| Crystal | Space group | Functional | Result |
|---|---|---|---|
| MgPd2In3 | P6/mmm | vdW-DF-C09 | cell volume (Z = 1) 127.5 Å³ |
| Ag2ZnSiTe4 | Pmn21 | r2SCAN meta-GGA | cell volume V 477.9 Å³; number of formula units Z 2; volume per atom 29.87 Å³ |
| Sr2CoWO6 | Fm-3m | DFT (PBEsol) | unit-cell volume 485.9 Å³; number of formula units Z 4 |
| Ba3SrO4 | Amm2 | AM05 | conventional cell volume 412.9 Å³; number of formula units Z 2 |